First-principles data

When MoMnRuRh (P4mm) is calculated with DFT (r2SCAN), the formation enthalpy is -0.14 eV atom⁻¹.